First-principles data

## Sn3SSe5 (Cm), sheet, 1 layer
PET-OMAD-S+D3(BJ) (machine-learned potential) results
cleavage energy E_cl: 0.6 J m-2